Q: What does r2SCAN give for VGa3 in I4/mmm, no. 139?
A: The energy above hull (E_hull) is 74 meV atom⁻¹, the cohesive energy E_c is 3.49 eV per atom, the density of states at the Fermi energy is 0.19 per eV per atom, the Sommerfeld parameter γ from the bare DOS at E_F is 1.76 mJ/(mol K²) and the D_calc is 7.51 g/cm^3.

Q: What does r2SCAN give for Pd25Ge9 in P-3, no. 147?
A: The vibrational entropy S_vib at T = 50 K is 170 J/(mol K), the vibrational entropy S_vib at T = 100 K is 496 J/(mol K), the vibrational entropy S_vib at T = 200 K is 983 J/(mol K), the vibrational entropy S_vib at T = 298 K is 1302 J/(mol K), the vibrational entropy S_vib at T = 600 K is 1880 J/(mol K) and the vibrational entropy S_vib at T = 1000 K is 2312 J/(mol K).

Q: What does r2SCAN give for MgNiIn2 in Cmcm?
A: The energy above hull (E_hull) is 16 meV atom⁻¹, the cohesive energy E_c is 2.97 eV per atom, the density of states at the Fermi energy is 0.34 per eV per atom, the Sommerfeld parameter γ from the bare DOS at E_F is 3.20 mJ/(mol K²) and the D_calc is 6.78 g/cm^3.

Task: estimate the PET-OMAD-S (machine-learned potential) result for FeCoAl2 in Fm-3m, no. 225 (external pressure of 5 GPa).
Answer: lowest zone-center optical phonon frequency (negative if imaginary) 258.7 cm^-1, coefficient of linear expansion at room temperature averaged over the three principal axes 8.633 10⁻⁶/K, Grüneisen constant γ at room temperature 1.676, constant-pressure heat capacity (Cp) at room temperature 85.60 J/(mol K) and entropy at 298.15 K 80.56 J/(mol K)

As measured, NbH (phase not stated) has a density of 7.6 g/cm³.
Q: What does r2SCAN give for beta-NbH?
A: The energy above hull (E_hull) is 0.0 meV atom⁻¹, the cohesive energy E_c is 4.66 eV per atom, the density of states at the Fermi energy is 0.25 per eV per atom, the Sommerfeld parameter γ from the bare DOS at E_F is 1.18 mJ/(mol K²) and the D_calc is 7.51 g/cm^3.

Task: estimate the PBEsol+DMFT result for ordered CoSe0.5S0.5 in P-3m1, no. 164.
Answer: Sommerfeld coefficient 6.060 mJ/(mol K²)

Task: estimate the r²SCAN+rVV10 result for TcC3O3Cl in I-43m, no. 217.
Answer: constant-volume heat capacity (Cv, 50 K) 40.0 J/(mol K), constant-volume heat capacity (Cv, 100 K) 74.4 J/(mol K), constant-volume heat capacity (Cv, 200 K) 115.2 J/(mol K), constant-volume heat capacity (Cv, 298 K) 139.2 J/(mol K), constant-volume heat capacity (Cv, 600 K) 168.0 J/(mol K) and constant-volume heat capacity (Cv, 1000 K) 183.2 J/(mol K)

Task: estimate the r²SCAN+rVV10 result for RbLaSe4 in P4/nbm, no. 125.
Answer: constant-volume heat capacity (Cv, 50 K) 72.6 J/(mol K), constant-volume heat capacity (Cv, 100 K) 116.4 J/(mol K), constant-volume heat capacity (Cv, 200 K) 139.2 J/(mol K), constant-volume heat capacity (Cv, 298 K) 144.6 J/(mol K), constant-volume heat capacity (Cv, 600 K) 148.2 J/(mol K) and constant-volume heat capacity (Cv, 1000 K) 149.4 J/(mol K)

Q: What does PBEsol+DMFT give for PdCuO2 in C2/m, no. 12?
A: The Sommerfeld coefficient is 2.140 mJ/(mol K²).

Q: What does r2SCAN give for TaNbMn2 in P4/mmm?
A: The cohesive energy E_c is 5.26 eV per atom, the density of states at the Fermi energy is 0.25 per eV per atom, the Sommerfeld parameter γ from the bare DOS at E_F is 2.40 mJ/(mol K²), the D_calc is 11.25 g/cm^3 and the heat of formation with spin-orbit effects included is -0.061 eV per atom.

Task: estimate the r2SCAN result for La4IrIn2 in C2/m, no. 12.
Answer: energy above hull (E_hull) 34 meV atom⁻¹, cohesive energy E_c 4.59 eV per atom, density of states at the Fermi energy 1.02 per eV per atom, Sommerfeld parameter γ from the bare DOS at E_F 16.73 mJ/(mol K²), D_calc 7.30 g/cm^3 and heat of formation with spin-orbit effects included -0.636 eV per atom

Q: What does r2SCAN give for Mn3Ni2Pt3 in Immm, no. 71?
A: The energy above hull (E_hull) is 74 meV atom⁻¹, the cohesive energy E_c is 5.00 eV per atom, the density of states at the Fermi energy is 0.35 per eV per atom, the Sommerfeld parameter γ from the bare DOS at E_F is 6.56 mJ/(mol K²), the D_calc is 13.22 g/cm^3 and the heat of formation with spin-orbit effects included is -0.483 eV per atom.

Task: estimate the r²SCAN+D4, harmonic result for PtGa2V2Te7 in P3m1, no. 156.
Answer: softest unstable phonon frequency calculated with the r2SCAN functional (negative, or 0 if there is none) 0 cm^-1, maximum phonon wavenumber at the r2SCAN level 254 cm^-1, phonon DOS centroid (r2SCAN) 137 cm^-1, upper-to-lower edge frequency ratio of the lowest phonon band gap (r2SCAN, 1 if no gap) 1, vibrational zero-point energy at the r²SCAN level 25.4 meV atom⁻¹ and r2SCAN vibrational entropy at 298 K 469 J/(mol K)

Q: What does PBEsol+DMFT give for Al5PtNi2 in I4/mmm, no. 139?
A: The Sommerfeld coefficient is 4.920 mJ/(mol K²).

In the lab, MnTe (P63/mmc) shows a standard entropy of 22.4 cal/(mol K) (polycrystal, 298.1 K, heat capacity extrapolated below 54 K, low-temperature calorimetry).
Task: estimate the r²SCAN+rVV10 result for rock-salt MnTe in Fm-3m, no. 225.
Answer: vibrational entropy S_vib at T = 50 K 14.2 J/(mol K), vibrational entropy S_vib at T = 100 K 37.8 J/(mol K), vibrational entropy S_vib at T = 200 K 68.8 J/(mol K), vibrational entropy S_vib at T = 298 K 88.0 J/(mol K), vibrational entropy S_vib at T = 600 K 122.4 J/(mol K) and vibrational entropy S_vib at T = 1000 K 147.8 J/(mol K)

Task: estimate the PBEsol+DMFT result for HfTi7Ta4Fe4 in C2/m.
Answer: Sommerfeld coefficient 67.95 mJ/(mol K²)

Q: What does PBEsol+DMFT give for GdCoPb5 in P4/mmm?
A: The Sommerfeld coefficient is 18.270 mJ/(mol K²).

Task: estimate the PBEsol+DMFT result for ZrTi2AgN in P4/mmm, no. 123 ([110] axis strained uniaxially by -1%).
Answer: Sommerfeld coefficient 15.965 mJ/(mol K²)

Task: estimate the r2SCAN result for Ba2SrMg3 in P4/mmm, no. 123.
Answer: energy above hull (E_hull) 34 meV atom⁻¹, cohesive energy E_c 1.88 eV per atom, density of states at the Fermi energy 0.75 per eV per atom, Sommerfeld parameter γ from the bare DOS at E_F 10.56 mJ/(mol K²) and D_calc 2.99 g/cm^3

Q: What does r2SCAN give for Y2Rh3Sn5 in Cmc21, no. 36?
A: The energy above hull (E_hull) is 0.0 meV atom⁻¹, the cohesive energy E_c is 4.84 eV per atom, the density of states at the Fermi energy is 0.40 per eV per atom, the Sommerfeld parameter γ from the bare DOS at E_F is 9.4 mJ/(mol K²), the D_calc is 8.53 g/cm^3 and the heat of formation with spin-orbit effects included is -0.752 eV per atom.

Q: What does r²SCAN+rVV10 give for glassy Si0.38Ba0.28Pb0.22Te0.12Ox (remark: a learned potential made the glass)?
A: The vibrational entropy at room temperature is 2.92 k_B per atom and the zero-point energy per atom is 71.1 meV atom⁻¹.

Task: estimate the r2SCAN result for Sc6Co2Au in Immm, no. 71.
Answer: energy above hull (E_hull) 43 meV atom⁻¹, cohesive energy E_c 4.44 eV per atom, density of states at the Fermi energy 0.84 per eV per atom, Sommerfeld parameter γ from the bare DOS at E_F 17.82 mJ/(mol K²), D_calc 5.56 g/cm^3 and heat of formation with spin-orbit effects included -0.340 eV per atom

Task: estimate the r²SCAN+rVV10 result for TlGaGeTe3 in Cmcm.
Answer: energy above hull (E_hull) 40 meV atom⁻¹, cohesive energy E_c 3.11 eV per atom, density of states at the Fermi energy 0.015 per eV per atom, Sommerfeld parameter γ from the bare DOS at E_F 0.18 mJ/(mol K²), D_calc 6.72 g/cm^3 and heat of formation with spin-orbit effects included -0.252 eV per atom

Q: What does r2SCAN give for RuAu2Zn5 in I4/mmm?
A: The energy above hull (E_hull) is 29 meV atom⁻¹, the cohesive energy E_c is 2.74 eV per atom, the density of states at the Fermi energy is 0.31 per eV per atom, the Sommerfeld parameter γ from the bare DOS at E_F is 5.76 mJ/(mol K²), the D_calc is 11.67 g/cm^3 and the heat of formation with spin-orbit effects included is -0.181 eV per atom.